{"compound": "hexagonal Sc3C", "space_group": "P6_3/mcm", "method": "r2SCAN", "volume of the conventional unit cell [Å³]": 165.8, "number of formula units Z": 2, "volume per atom [Å³]": 20.72}
{"compound": "tetragonal CuAl2PSe2", "space_group": "I-4m2", "method": "r2SCAN", "volume of the conventional unit cell (Z = 2) [Å³]": 254.4, "volume per atom [Å³]": 21.20}
{"compound": "cubic elemental selenium", "space_group": "Pm-3m", "method": "PBEsol", "volume of the conventional unit cell (1 atom) [Å³]": 21.64}
{"compound": "In2Ga3Sb3As2", "space_group": "Imm2", "method": "r²SCAN+rVV10", "volume of the conventional unit cell [Å³]": 565.4, "number of formula units Z": 2}
{"compound": "tetragonal Zr2As", "space_group": "P4/nmm", "method": "r2SCAN", "volume of the conventional unit cell (6 atoms) [Å³]": 119.0}
{"compound": "tetragonal LaCoNiP2", "space_group": "I-4m2", "method": "r2SCAN", "volume of the conventional unit cell (10 atoms) [Å³]": 161.3, "volume per atom [Å³]": 16.13}
{"compound": "rhombohedral manganous sulfide", "space_group": "R-3m", "method": "PET-OMat-S (machine-learned potential)", "volume of the conventional unit cell (hexagonal axes) [Å³]": 92.26, "number of formula units Z": 3}
{"compound": "tetragonal Sc2NbSi2", "space_group": "P4/mbm", "method": "r2SCAN", "volume of the conventional unit cell (10 atoms) [Å³]": 179.5}